DFT results

## Co9Fe3Si4 (space group No. 221)
r2SCAN results
volume: 10.8 Å³/atom

## MgHg2Te3 (space group No. 44)
mBEEF results
volume: 34.4 Å³/atom

## Co4Fe5 (space group No. 139)
r2SCAN results
volume: 11.4 Å³/atom

## AuCuCa (space group No. 12)
r2SCAN results
volume: 20.1 Å³/atom

## CsK2Au2 (space group Cmc21)
PBEsol results
volume: 38.6 Å³/atom

## rubidium tetrathioarsenate (space group No. 217)
r2SCAN+rVV10 results
volume: 30.7 Å³/atom

## MnAlSi (space group Fdd2)
r2SCAN+rVV10 results
volume: 12.3 Å³/atom

## Sr3AlP3 (space group Cmce)
r2SCAN+rVV10 results
volume: 26.5 Å³/atom